First-principles data

1. tetragonal strontium silver copper germanide (SrAgCuGe2) in I-4m2: PET-OMAD-S (machine-learned potential) (remark: without LO-TO splitting) top zone-centre optical mode 219 1/cm
2. triclinic PbAg2SiS3Se in P1: PET-OMAD-S (machine-learned potential) (remark: without LO-TO splitting) top zone-centre optical mode 494 1/cm
3. orthorhombic Cd3ZnTe3S in Pmm2, +2% strain along [001], no Poisson relaxation: DFT-r2SCAN (remark: without LO-TO splitting) top zone-centre optical mode 248 1/cm
4. rhombohedral NaRb2Ag3BiSb in R3m: PET-OMat-S (machine-learned potential) (remark: without LO-TO splitting) top zone-centre optical mode 178 1/cm
5. monoclinic Ba4Zn2Sb3P in Cm: DFT-PBEsol (remark: without LO-TO splitting) top zone-centre optical mode 244 1/cm
6. YAlIrO6 in P-31c: DFT-r2SCAN (remark: without LO-TO splitting) top zone-centre optical mode 756 1/cm
7. K2AlTlI6 in R3, on the lattice of K2ScTlI6: DFT-PBEsol (remark: without LO-TO splitting) top zone-centre optical mode 217 1/cm
8. orthorhombic Ni-Pt-Cu-Al compound NiPtCuAl in Pmmm: DFT-r2SCAN (remark: without LO-TO splitting) top zone-centre optical mode 300 1/cm